Simulation summary

r2SCAN+U run on CdF6MnRb2 (Fm-3m, #225) finished: energy above the hull (EAH) = 0.0 meV/atom, calculated density = 4.64 g/cm³
r2SCAN run on O6SbSrTe (P-31c, #163) finished: energy above the hull (EAH) = 128 meV/atom, E_coh per atom = 4.38 eV/atom, calculated density = 5.30 g/cm³, spin-orbit-corrected formation energy per atom = -1.738 eV/atom
r2SCAN run on FrReO4 (I41/a) finished: energy above the hull (EAH) = 0.0 meV/atom, calculated density = 5.79 g/cm³, spin-orbit-corrected formation energy per atom = -2.012 eV/atom
r2SCAN run on F6Fr2Si (Fm-3m, #225) finished: energy above the hull (EAH) = 0.0 meV/atom, calculated density = 5.21 g/cm³, spin-orbit-corrected formation energy per atom = -3.388 eV/atom
r2SCAN+rVV10 run on AgLa2S4Tl (Cmcm, #63) finished: energy above the hull (EAH) = 29 meV/atom, E_coh per atom = 4.96 eV/atom, calculated density = 5.60 g/cm³, spin-orbit-corrected formation energy per atom = -1.652 eV/atom
r2SCAN+rVV10 run on Hg3I4In4 (P-1, #2) finished: energy above the hull (EAH) = 45 meV/atom, E_coh per atom = 2.03 eV/atom, calculated density = 6.96 g/cm³, spin-orbit-corrected formation energy per atom = -0.310 eV/atom
r2SCAN run on Al3Mg2S8V (R-3m, #166) finished: energy above the hull (EAH) = 33 meV/atom, E_coh per atom = 4.39 eV/atom, calculated density = 2.73 g/cm³
r2SCAN+rVV10 run on C9H14Cl6N2O4 (P21) finished: energy above the hull (EAH) = 232 meV/atom, E_coh per atom = 4.18 eV/atom, calculated density = 1.77 g/cm³
r2SCAN+U+rVV10 run on cesium chromium tribromide (C2/c, #15) finished: energy above the hull (EAH) = 0.0 meV/atom, calculated density = 4.47 g/cm³
r2SCAN+rVV10 run on C12H16Br2CuN4O2 (P-1) finished: energy above the hull (EAH) = 252 meV/atom, E_coh per atom = 4.55 eV/atom, calculated density = 2.11 g/cm³
r2SCAN+rVV10 run on Au2Na3RbSb2 (Pm, #6) finished: energy above the hull (EAH) = 39 meV/atom, E_coh per atom = 2.67 eV/atom, calculated density = 5.82 g/cm³, spin-orbit-corrected formation energy per atom = -0.480 eV/atom
r2SCAN+U run on AlO4Ti2 (I-4, #82) finished: energy above the hull (EAH) = 12 meV/atom, calculated density = 4.20 g/cm³
r2SCAN+rVV10 run on C14H10F2O4S2 (P-1, #2) finished: energy above the hull (EAH) = 350 meV/atom, E_coh per atom = 4.98 eV/atom, calculated density = 1.74 g/cm³
r2SCAN+rVV10 run on CeP2Rb3S8 (P21, #4) finished: energy above the hull (EAH) = 0.0 meV/atom, E_coh per atom = 4.03 eV/atom, calculated density = 3.16 g/cm³
r2SCAN+rVV10 run on Br6Cs2Li2Sn (C2/m, #12) finished: energy above the hull (EAH) = 66 meV/atom, E_coh per atom = 3.12 eV/atom, calculated density = 3.73 g/cm³, spin-orbit-corrected formation energy per atom = -1.551 eV/atom
r2SCAN run on AgNaPdSe2 (Cmc21, #36) finished: energy above the hull (EAH) = 20 meV/atom, E_coh per atom = 3.21 eV/atom, calculated density = 6.28 g/cm³
r2SCAN run on AsCs3F7 (P4/mbm, #127) finished: energy above the hull (EAH) = 67 meV/atom, E_coh per atom = 3.67 eV/atom, calculated density = 4.46 g/cm³
r2SCAN+U run on Li2O8P2W (P21/c, #14) finished: energy above the hull (EAH) = 5 meV/atom, calculated density = 4.22 g/cm³
r2SCAN+rVV10 run on selenium (P212121, #19) finished: energy above the hull (EAH) = 66 meV/atom, E_coh per atom = 2.64 eV/atom, calculated density = 4.13 g/cm³ [lab value: Se (P3121): cohesive energy 227.1 kJ/mol (standard enthalpy of atomisation); Se (phase not stated): density 4.79 g/cm³ (given as specific gravity)]
r2SCAN run on C2NaO2 (P21/c, #14) finished: energy above the hull (EAH) = 265 meV/atom, E_coh per atom = 5.47 eV/atom, calculated density = 2.17 g/cm³
r2SCAN run on Bi(TeO3)F (P21/m) finished: energy above the hull (EAH) = 35 meV/atom, E_coh per atom = 3.81 eV/atom, calculated density = 5.98 g/cm³, spin-orbit-corrected formation energy per atom = -1.383 eV/atom
r2SCAN+rVV10 run on RbAgB2Br8 (R-3) finished: energy above the hull (EAH) = 7 meV/atom, E_coh per atom = 3.16 eV/atom, calculated density = 4.36 g/cm³
r2SCAN+rVV10 run on Cd2CuGaTe4 (I-42m, #121) finished: energy above the hull (EAH) = 24 meV/atom, E_coh per atom = 2.87 eV/atom, calculated density = 5.90 g/cm³, spin-orbit-corrected formation energy per atom = -0.386 eV/atom
r2SCAN run on F9HgK3Na2 (P-3m1, #164) finished: energy above the hull (EAH) = 40 meV/atom, E_coh per atom = 3.21 eV/atom, calculated density = 3.64 g/cm³, spin-orbit-corrected formation energy per atom = -2.345 eV/atom
r2SCAN run on Na4PuO4(OH)3·2H2O (P-1, #2) finished: energy above the hull (EAH) = 0.0 meV/atom, E_coh per atom = 3.99 eV/atom, calculated density = 3.54 g/cm³, spin-orbit-corrected formation energy per atom = -1.659 eV/atom
r2SCAN+U+rVV10 run on CrI6In (C2, #5) finished: energy above the hull (EAH) = 7 meV/atom, calculated density = 5.21 g/cm³, spin-orbit-corrected formation energy per atom = -0.573 eV/atom
r2SCAN+U+rVV10 run on Cl12MgMn5 (C2/m, #12) finished: energy above the hull (EAH) = 1 meV/atom, calculated density = 2.94 g/cm³
r2SCAN run on CsAgTeF6 (P1) finished: energy above the hull (EAH) = 82 meV/atom, E_coh per atom = 3.42 eV/atom, calculated density = 4.55 g/cm³, spin-orbit-corrected formation energy per atom = -2.179 eV/atom
r2SCAN run on Nd2MgSnO6 (P21/c) (remark: 4f levels left out) finished: energy above the hull (EAH) = 0.0 meV/atom, calculated density = 6.92 g/cm³, spin-orbit-corrected formation energy per atom = -3.029 eV/atom
r2SCAN+U run on GaZrMoO6 (P42nm) finished: energy above the hull (EAH) = 61 meV/atom, calculated density = 5.75 g/cm³
r2SCAN run on LuO6RbSe2 (P63mc, #186) finished: energy above the hull (EAH) = 0.0 meV/atom, E_coh per atom = 4.63 eV/atom, calculated density = 4.82 g/cm³
r2SCAN run on CaPtZn4 (F-43m, #216) finished: energy above the hull (EAH) = 37 meV/atom, E_coh per atom = 2.74 eV/atom, calculated density = 8.85 g/cm³, spin-orbit-corrected formation energy per atom = -0.453 eV/atom